Simulation summary

Compound  Functional  Cell volume [Å³]  Number of formula units Z
moganite (SiO2)  DFT-LDA  436.7  12